Simulation summary

According to r2SCAN, W2FeB2 in Immm has an unscreened plasma frequency of 3.36 eV, an rms electron group velocity at EF of 3.29 ×10⁵ m/s, a figure of merit ρ0λ of 15.7 ×10⁻¹⁶ Ω m², a lowest free-carrier plasma energy of 3.02 eV, a largest principal value of ωp of 3.73 eV and a ρ0λ along the best axis of 13.5 ×10⁻¹⁶ Ω m².

According to HSE06, a thin (110)-oriented layer of Ti2NbRu3 (about 9 Å thick ({110} on the underlying cubic axes), with Co for the outermost Ru) has a calculated Eg of 0.0 eV.

According to r2SCAN, Ti5RhGa6 in Immm has a spectral reflectance R(λ) at 450 nm of 46 %, a spectral reflectance R(λ) at 550 nm of 51 %, a spectral reflectance R(λ) at 633 nm of 55 % and a spectral reflectance R(λ) at 650 nm of 55 %.

According to r2SCAN+rVV10, SbSe in C2/m (remark: metallic, and in good metals electrons carry most of the heat) has a ratio of bulk to shear moduli (K/G) of 2.22, a compressional wave velocity of 2.62 km s⁻¹, a transverse sound velocity of 1.39 km s⁻¹, an average sound velocity of 1.55 km s⁻¹, a Debye characteristic temperature of 149 K and a minimum lattice thermal conductivity κ_min of 0.31 W/(m·K).

At the r2SCAN level, LaPdGa11 in C2/m shows a La 5d PDOS at EF (states/eV/La atom) of 0.44, a La 4f PDOS at EF (states/eV/La atom) of 0.19, a Pd 4d PDOS at EF (states/eV/Pd atom) of 0.18, a Ga 4s PDOS at EF (states/eV/Ga atom) of 0.098 and a Ga 4p PDOS at EF (states/eV/Ga atom) of 0.23.

At the r2SCAN+D3(BJ) level, Al2C in P-3m1 shows a mean atomic volume of 12 A^3/atom.

According to r2SCAN+rVV10 with HSE06 band edges, F-43m DyNiSb(110) on P63/mmc MoTe2(0001) (remark: 4f levels left out) has a VBO (film relative to the substrate) of 0.748 eV and a CBO (film relative to the substrate) of -0.0288 eV.

According to r2SCAN+U, V3BO6 in Pnma has an energy above the hull (EAH) of 0.0 meV atom⁻¹ and a mass per unit volume of 4.46 g/cm^3.

According to r2SCAN, ScTi3 in Pmm2 has a net spin moment of 0.0 Bohr magnetons per atom.

According to r2SCAN, a random mixed crystal of BaZrxSn1−xO3 (x = 0.476) in Pm-3m has a mixing energy of -15.3 meV atom⁻¹, a regular solution parameter Ω of -0.306 eV per shared site, a mass per unit volume of 6.68 g/cm^3 and an excess volume over the linear Vegard interpolation between end members of 0.0 %.

At the PBEsol level, monostrontium ruthenate in Pnma shows a DOS within ~0.4 eV of EF of 0.834 states/eV per atom.

According to r2SCAN+rVV10, Ac4ThP5 in I4/m has a spectral reflectance R(λ) at 450 nm of 29 %, a spectral reflectance R(λ) at 550 nm of 32 %, a spectral reflectance R(λ) at 633 nm of 31 % and a spectral reflectance R(λ) at 650 nm of 31 %.

According to LDA, the (11-20) surface of CaCu2Si in R-3m (8.1 Å film) (remark: doubtful: it includes the strain energy of another functional's geometry) has a surface energy of 1.4 J/m^2.

According to r2SCAN, LaCu2Ag2 in I4/mmm has a ρλ along the worst axis of 16.4 ×10⁻¹⁶ Ω m².

According to r2SCAN, antiperovskite Y3TlC has a density of states at the Fermi level of 0.055 per eV per atom.

At the r2SCAN+rVV10 level, 47.7HfO2·38.6SiO2·13.6Al2O3 glass (remark: a learned potential made the glass) shows a minimum thermal conductivity κ_min at 300 K from the Cahill model of 0.98 W/(m·K), a high-T Cahill-Watson-Pohl minimum thermal conductivity of 1.1 W/(m·K), a longitudinal sound velocity vl of 5.18 km s⁻¹ and a shear sound velocity of 2.83 km s⁻¹.